With PET-MAD-S 1.6 (machine-learned potential), we obtain for InAlGa6As6Sb2 in Pm a unit cell volume (16 atoms) of 399.8 Å³ and a volume per atom of 24.99 Å³. Calculations on SnPb2MgS4 in P2/m with PET-OMat-S (machine-learned potential) yield a unit-cell volume of 194.1 Å³ and a number of atoms in the cell of 8.